[LAK] HfCr2N3 (space group I4/mmm) (remark: another spin order may be lower): total spin moment = 5.93 μB per formula unit
[DFT-PBEsol] orthorhombic perovskite SrTcO3 (space group Pnma, #62): total spin moment = 0.00 μB per formula unit
[DFT-PBEsol] monoclinic Ni5Si (space group C2/m, #12): total spin moment = 0.34 μB per formula unit
[DFT (r2SCAN)] trigonal Y10TiB16O3 (space group P-3m1, #164): total spin moment = 0.00 μB per formula unit
[DFT (r2SCAN)] C15 ZrFe2 (space group Fd-3m): total spin moment = 3.52 μB per formula unit
[DFT (r2SCAN)] tetragonal MnCoIr2 (space group P4/mmm, #123): total spin moment = 0.43 μB per formula unit
[DFT (r2SCAN)] hexagonal TbFe4C (space group P6/mmm, #191) (remark: 4f moments left out): total spin moment = 0.00 μB per formula unit
[vdW-DF-cx] tetragonal lutetium oxyfluoride (space group P4/nmm, #129): total spin moment = 0.00 μB per formula unit
[DFT (r2SCAN)] trigonal rhenium triboride (space group P-3m1, #164): total spin moment = 0.00 μB per formula unit
[DFT (r2SCAN)] tetragonal Cd3Zn12RuSe16 (space group I-42m, #121) (remark: the magnetic order is undecided): total spin moment = 2.00 μB per formula unit
[HSEsol] trigonal CaBe2P2 (space group P-3m1, #164): total spin moment = 0.00 μB per formula unit
[DFT (r2SCAN)] Li2Pd2Cu (space group I4/mmm): total spin moment = 0.00 μB per formula unit
[hybrid DFT (HSE06)] triclinic Na2LiGe3SeS5 (space group P-1, #2): total spin moment = 0.00 μB per formula unit
[r2SCAN+U+rVV10] tetragonal Cs2CrCl2F4 (space group I4/mmm, #139): total spin moment = 2.00 μB per formula unit
[r2SCAN+rVV10] K2BaAs4S10 (space group P1): total spin moment = 0.00 μB per formula unit
[DFT-PBEsol] MnLi5 (space group Cmmm) (remark: not the ground state): total spin moment = 4.00 μB per formula unit